First-principles data

r²SCAN+rVV10 run on YRuGaSb3 [Cmce] finished: energy of formation = -0.45 eV/atom
r²SCAN+rVV10 run on trigonal ordered Hg0.5Cd0.5Se [P3m1] finished: mean phonon frequency = 112 cm-1, Debye temperature of the mean phonon frequency = 215 K, widest phonon gap = 14 cm-1, zero point energy = 20.8 meV/atom, isochoric specific heat at 298 K = 0.205 J/(g K)
r²SCAN run on monoclinic Co2Pt [C2/m] finished: sizes of spin moments (with spin-orbit coupling, Co) = 2.11 μB, sizes of spin moments (with spin-orbit coupling, Pt) = 0.37 μB, net spin moment (with spin-orbit coupling) = 4.35 μB per formula unit
r²SCAN run on monoclinic AgAuF3 [P2_1/c] finished: hole mass (along b) = 7.5 m_e, hole mass (along c) = 22 m_e
r²SCAN+rVV10 run on plumboselite (Pb3O2(SeO3)) [Cmc21] finished: electron mass within layers = 1.1 m_e, electron density of states mass = 2.4 m_e, effective density of conduction states at 300 K = 9.3e+19 per cm³, distance to the next conduction band = 0.01 eV, hole mass = 2.0 m_e, hole mass within layers = 4.0 m_e
r²SCAN run on tetragonal RuPdGa2 [P4/mmm] finished: shear modulus = 73.1 GPa, Young's modulus = 195 GPa, Poisson ratio = 0.33, density = 10.4 g/cm³, hydrostatic bulk modulus = 195 GPa, universal anisotropy index = 0.10
r²SCAN run on MgBe3Te4 [I-42m] finished: bulk modulus = 53 GPa
r²SCAN run on tetragonal Zr5S4 [I4/m] finished: energy of formation = -1.45 eV/atom
r²SCAN run on trigonal BaZrAs2O8 [P-3m1] finished: lowest optical phonon at the zone centre (negative if imaginary) = -60.81 cm⁻¹
r²SCAN+rVV10 run on ZrSnS3 [P21/m] finished: elastic constant (C44) = 8.1 GPa, elastic constant (C55) = 13.4 GPa, elastic constant (C66) = 30.2 GPa, elastic constant (C15) = 3.0 GPa, elastic constant (C25) = -0.7 GPa, elastic constant (C35) = 1.0 GPa
r²SCAN+rVV10 with HSE06 band edges run on tetragonal Ag2ZnSnTe4 [I-4], Sr-for-Ag substitution, Wyck. 2c, x/a = 0, y/b = 0.5, z/c = 0.25 finished: transition level above valence band (+1/0) = 0.87 eV, transition level below conduction band (+1/0) = 0.01 eV
r²SCAN+rVV10 shifted to the HSE06 gap run on monoclinic Yb(NO3)3 [P2_1/c] finished: refractive index at 589 nm (along b) = 1.63, refractive index at 589 nm (at 43° from c) = 1.66, refractive index at 589 nm (at 46° from a) = 1.77
r²SCAN run on CaNi3Si2 [C2/m] finished: nearest neighbours (Ni–Si) = 2.23 Å, nearest neighbours (Ca–Si) = 3.04 Å
HSE06 run on orthorhombic WMoRu5Ir [Amm2] finished: calculated band gap = 0.00 eV
HSE06+SOC run on cubic BAs [F-43m], electron transport finished: highest power factor over relaxation time (300 K) = 18 ×10¹⁰ W/(m K² s), highest power factor over relaxation time (600 K) = 48 ×10¹⁰ W/(m K² s), highest power factor over relaxation time (900 K) = 96 ×10¹⁰ W/(m K² s)
r²SCAN+rVV10 run on rhombohedral CrZr3S8 [R-3m] finished: highest phonon frequency = 336 cm-1, mean phonon frequency = 213 cm-1, Debye temperature of the mean phonon frequency = 409 K, widest phonon gap = 0 cm-1, zero point energy = 39.6 meV/atom, isochoric specific heat at 298 K = 0.465 J/(g K)